AM05 predicts that LiAlS2 (lithium aluminum sulfide) (P-3m1) has a unit cell volume of 63.04 Å³ and a number of atoms in the cell of 4.
DFT (PBE) predicts that GeSnSSe (P4/mmm) has a unit cell volume (4 atoms) of 96.55 Å³.
r2SCAN+D4 gives Ga2Se5 (gallium selenide) (C2/m) a unit cell volume (14 atoms) of 350.4 Å³ and a volume per atom of 25.03 Å³.
HSEsol gives Cs2NaAuBr6 (cesium sodium gold bromide) (I4/mmm) a unit cell volume (Z = 2) of 692.8 Å³.
optPBE-vdW gives Rh3AsP (I212121) a unit cell volume of 302.9 Å³ and a number of atoms in the cell of 20.
DFT (r2SCAN) gives In3Al2N4Sb (Imm2) a unit cell volume (20 atoms) of 353.8 Å³.
hybrid DFT (HSE06) predicts that MgHgSi2As4 (I-4) has a unit cell volume of 378.6 Å³, a number of formula units Z of 2 and a volume per atom of 23.66 Å³.
DFT (PBEsol) gives Y3Te2Se (C2/m) a unit cell volume (Z = 4) of 633.8 Å³.
rMS-RPBEl gives Sr4Pt3P (strontium platinum phosphide) (Pmm2) a unit cell volume (8 atoms) of 222.0 Å³.
DFT (PBEsol) predicts that intermetallic PdCo2Sn2 (Pmma) has a unit cell volume of 154.3 Å³ and a number of atoms in the cell of 10.
DFT (r2SCAN) predicts that SnO2 (tin oxide) (Ama2) has a unit cell volume (24 atoms) of 545.1 Å³.
r2SCAN+rVV10 predicts that KGdSe4 (potassium gadolinium selenide) (P4/nbm) has a unit cell volume of 321.1 Å³, a number of atoms in the cell of 12 and a volume per atom of 26.76 Å³.